- orthorhombic Al8As5P3 [Amm2]: GFN1-xTB (tight binding) unit-cell volume 688.2 Å³, number of formula units Z 2, volume per atom 21.51 Å³
- orthorhombic BaCaO6Zr2 [Imm2]: SevenNet-l3i5+D3(BJ) (machine-learned potential) unit-cell volume 283.9 Å³, number of atoms in the cell 20, volume per atom 14.19 Å³
- Bi2AuO4Br [I4/mcm]: r2SCAN+rVV10 unit-cell volume 549.1 Å³, number of atoms in the cell 32
- rhombohedral Al2In2P3Sb [R3m]: DFT-PBEsol unit-cell volume (hexagonal axes) 598.1 Å³, number of atoms in the cell 24